{"compound": "CoZrAs", "space_group": "F-43m", "method": "LDA", "remark": "without LO-TO splitting", "highest phonon wavenumber at q = 0 (without LO–TO splitting) [cm⁻¹]": 263}
{"compound": "GaCa2Li", "space_group": "Fm-3m", "method": "PBEsol", "intrinsic (phonon-limited) resistivity along the easy transport direction at room temperature [uOhm cm]": 69.66, "resistivity anisotropy ρ_max/ρ_min": 1.00, "phonon-limited electrical resistivity at 77 K from the Ziman formula [uOhm cm]": 13.04, "temperature coefficient of resistivity (TCR) due to electron-phonon scattering at room temperature [% per K]": 0.35, "Drude relaxation time at room temperature [fs]": 11.2, "Drude plasma frequency ωp from PBEsol [eV]": 2.51}
{"compound": "Sc2Pt2O7", "space_group": "Fd-3m", "method": "r2SCAN", "net magnetic moment μ [μ_B/atom]": 0.0}
{"compound": "dicalcium aluminate (Ca2Al2O5)", "space_group": "Pmc21", "lab value": "Ca2Al2O5 (orthorhombic, Ima2): density 3480 kg/m³ (prepared at 2500 MPa, X-ray density)", "method": "r2SCAN", "ρ [g/cm³]": 3.48, "energy relative to competing phases [meV per atom]": 15, "E_coh [eV/atom]": 6.13}
{"compound": "Na2Zn(PO4)(OH)", "space_group": "P21/c", "method": "r²SCAN+rVV10", "formation energy [eV/atom]": -2.1}
{"compound": "Ba2CuFeO5", "space_group": "Pmmm", "method": "r²SCAN+U", "ρ [g/cm³]": 6.37, "energy relative to competing phases [meV per atom]": 31, "D(EF) [per eV per atom]": 0.14}
{"compound": "AlBNP", "space_group": "P3m1", "system": "+1% uniaxial strain along [11-20]", "method": "PET-OMat-S (machine-learned potential)", "V/N [Å³ per atom]": 12}
{"compound": "lutetium dihydride (LuH2)", "space_group": "Fm-3m", "system": "on the lattice of LaH2", "method": "PET-OMat-S (machine-learned potential)", "bulk modulus B0 [GPa]": 19}